Simulation summary

* orthorhombic Au5AgMg2 (space group Pbam, orthorhombic): r²SCAN absorption cross section per particle volume (C_abs/V) for a small sphere immersed in water, 400 to 700 nm 26 μm²/μm³, absorption cross section per particle volume (C_abs/V) for a small sphere immersed in water, 700 to 1350 nm 1.4 μm²/μm³
* monoclinic AgCuB2S2Se2 (space group C2, monoclinic), -1.6% biaxial strain in the (010) plane: r²SCAN V/N 16 A^3/atom
* hexagonal Ca3SbBO3 (0001) (space group P6_3/mmc, hexagonal): r²SCAN (remark: may be polar) surface formation energy 1.1 J/m^2
* tetragonal AlNi6Fe (space group P4/mmm, tetragonal): r²SCAN magnetic moment at the Fe site 3.20 μB, magnetic moment at the Al site -0.04 μB
* tetragonal BiZrTi (space group I4/mmm, tetragonal): PET-OMAD-S (machine-learned potential) bulk modulus 91 GPa
* cubic Y2O3 (space group Ia-3), Si on Y's site next to interstitial H: PBE0 pair binding energy (Si(Y)^• + H(i)^• -> (Si(Y)–H(i))^••, energy cost of separating the pair) 0.39 eV, pair binding energy (Si(Y)^• + H(i)′ -> (Si(Y)–H(i))^×, energy cost of separating the pair) 0.25 eV
* orthorhombic PbBaCs2Sb2 (space group Pmc2_1, orthorhombic): r²SCAN+rVV10 E(VB) − E(VB−1) 0.00 eV
* orthorhombic PuZnRbTe3 (space group Cmcm, orthorhombic): r²SCAN+rVV10 E_hull 0.0 meV per atom, atomisation energy per atom 3.44 eV per atom, density ρ 6.18 g/cm³, heat of formation with spin-orbit effects included -1.132 eV per atom